Computed values

When neutral V_Cu in tetragonal spinel Cu2GeO4 (Cu-rich) is calculated with r2SCAN, the formation enthalpy is 3.19 eV. We ran rev-vdW-DF2 on neutral V_Hf in trigonal HfZr3Sb2P2 in No. 156 (32-atom cell, from the pure elements) (remark: doubtful: it includes the strain energy of another functional's geometry) and found that its formation enthalpy is 3.31 eV. When neutral V_S in rhombohedral Bi3ScS6 in No. 148 (site 18f at 0.03 0.19 0.88, S-rich) is calculated with r2SCAN+rVV10, the formation enthalpy is 2.29 eV. When neutral V_S in tetragonal GeSiS4 in No. 82 (S-rich) is calculated with r2SCAN, the formation enthalpy is 2.02 eV.